Simulation summary

## tetragonal TiTaRuAl (P4mm)
GGA-PBEsol results
bulk elastic modulus: 160 GPa

## monoclinic LiBeH$_3$ (P2$_1$)
r²SCAN results
mass density: 0.74 g/cm³
formation energy ΔE$_{cp}$ relative to the most competing phases: 23 meV per atom
atomisation energy per atom: 2.73 eV/atom

## ammonium bromide phase IV
r²SCAN+D4 results
formation energy per atom: -0.59 eV/atom
lab value: NH4Br (solid, Pm-3m): formation enthalpy = -270.8 kJ/mol (298 K)

## Sr2HfRuO6 (I4/m), +1.12% shear strain between [110] and [001]
GGA-PBE results
remark: doubtful: the cells may differ in a second way, such as a distortion that only some of them made, so their differences needn't come from the stated change
⟨d$_{NN}$⟩: 2.126 angstrom
smallest first-neighbour distance of oxygen: 1.997 angstrom
longest O–neighbour distance in the first coordination sphere: 2.070 angstrom

## tetragonal TiSi$_2$C$_3$ (I$\bar{4}$m2), +2% biaxial strain in the (001) plane
PET-OMat-S (machine-learned potential) results
cell volume per atom: 11.7 Å3/atom

## triclinic Sb$_3$AsO$_6$ (P$\bar{1}$)
r²SCAN+rVV10 results
formation energy per atom: -1.41 eV/atom

## tetragonal BaIn$_2$Te$_4$ (I422)
r²SCAN results
cell volume per atom: 38.6 Å3/atom

## Sc2TiO5 (C2/m)
r²SCAN results
mass density: 4.01 g/cm³
atomisation energy per atom: 6.98 eV/atom

## rutile magnesium difluoride, at 2 GPa
PBE+D3(BJ) results
harmonic average of the effective mass of holes over crystal directions: 2.789 m_0

## HfFeSn (F-43m)
r²SCAN results
largest atom-resolved magnetic moment: 2.04 μ_B
μ_0M_s: 0.35 T
Fermi-level spin polarization magnitude: 28 %
lowest energy among non-FM spin configurations, referenced to FM: 23 meV per magnetic atom

## orthorhombic NaY(CO$_3$)$_2$ (sodium yttrium double carbonate) (Pmc2$_1$)
r²SCAN results
theoretical bandgap energy: 4.45 eV

## trigonal TaNbSi (P3m1)
GGA-PBEsol results
elastic Debye temperature θ$_D$: 260.1 K

## cubic ZnO (zinc monoxide) (F$\bar{4}$3m), at 3 GPa
PBE0@PBE results
theoretical direct band gap: 3.225 eV
lab value: ZnO (zinc blende, F-43m) at ambient pressure: band gap = 3.27 eV

## BiTiSbO6 (P312)
DD-r²SCANH with spin-orbit coupling results
theoretical bandgap energy: 3.40 eV

## α-divanadium pentoxide (Pmmn)
r²SCAN results
r2SCAN-calculated ε$_{inf}$: 5.01
lab value: electronic permittivity = 4

## orthorhombic BaSr$_4$CaO$_6$ (Pmmm)
HSE results
theoretical bandgap energy: 4.02 eV

## tetragonal LiTlBe$_2$S$_4$ (I$\bar{4}$)
r²SCAN+rVV10 results
formation energy per atom: -0.97 eV/atom

## tetragonal Sr$_2$CuO$_2$(CO$_3$) (P$\bar{4}$2$_1$m)
r²SCAN results
theoretical bandgap energy: 0.47 eV

## orthorhombic K$_3$TlP$_2$ (Ibam)
r²SCAN+rVV10 results
mass density: 3.01 g/cm³
atomisation energy per atom: 2.36 eV/atom

## orthorhombic WMnB$_2$ (Amm2)
r²SCAN results
net magnetization: 0.00 μB/atom

## tetragonal LaRhSi$_3$(100) slab (I4mm), 12.7 Å film
SevenNet-0 (machine-learned potential) results
γ$_{surf}$: 0.94 J/m2

## tetragonal YNiB$_4$ (I4/mmm)
r²SCAN results
mass density: 5.28 g/cm³
formation energy ΔE$_{cp}$ relative to the most competing phases: -32 meV per atom
atomisation energy per atom: 6.22 eV/atom
density of states at the Fermi level: 0.28 per eV per atom

## tetragonal UHfN$_2$ (I4$_1$/amd)
r²SCAN results
mass density: 14.04 g/cm³
formation energy ΔE$_{cp}$ relative to the most competing phases: 134 meV per atom
atomisation energy per atom: 7.01 eV/atom
density of states at the Fermi level: 0.46 per eV per atom

## tetragonal ordered Ge$_{0.75}$Si$_{0.25}$ (P$\bar{4}$m2), +1.5% biaxial strain in the (001) plane
GFN1-xTB (tight binding) results
E$_{strain}$: 3.557 meV per atom
avg. in-plane stress (+ = tension): 1.577 GPa

## CSi7 (R3m), (11-20) surface, 9.1 Å film
LDA results
remark: doubtful: it includes the strain energy of another functional's geometry
γ$_{surf}$: 1.25 J/m2

## trigonal Li$_2$ZrN$_2$ (lithium zirconium nitride) (P$\bar{3}$m1)
r²SCAN+rVV10 results
cell volume per atom: 10.0 Å3/atom

## rhombohedral Ni$_3$MnO$_4$ (R$\bar{3}$m)
a learned potential, at 300 K with vibrations, on a structure that the potential relaxed and DFT didn't results
volume at 300 K from a machine-learned potential including vibrational effects: 9.56 Å3/atom

## GeSi2N4 (Pm), +0.8% uniaxial strain along [100]
GGA-PBEsol results
theoretical bandgap energy: 3.64 eV

## rhombohedral TiRu (R$\bar{3}$m)
GGA-PBEsol results
mass density: 8.768 g/cm³
⟨d$_{NN}$⟩: 2.635 angstrom
mean separation ⟨d⟩ between ruthenium and its 8 closest neighbors: 2.636 angstrom

## LiF (lithium fluoride), +1% biaxial strain in the (111) plane
PBEsol+D3(BJ) results
E$_{strain}$: 0.413 meV per atom
avg. in-plane stress (+ = tension): 1.749 GPa

## monoclinic TlCrBr$_3$ (C2/c)
r²SCAN+rVV10 results
cell volume per atom: 28.8 Å3/atom

## wurtzite cadmium monosulfide, +1.5% biaxial strain in the (0001) plane, other dimensions held
Stillinger-Weber (force field) results
E$_{strain}$: 5.218 meV per atom
avg. in-plane stress (+ = tension): 2.183 GPa